First-principles data

formula & symmetry & functional & result \\
\hline
SnInLa$_{4}$O & Cmcm & r²SCAN & unit cell volume 844.2 Å³; number of formula units Z 4; volume per atom 30.15 Å³ \\
Ni$_{6}$Si$_{2}$B & P$\bar{6}$2m & r²SCAN & unit cell volume 90.00 Å³; number of formula units Z 1 \\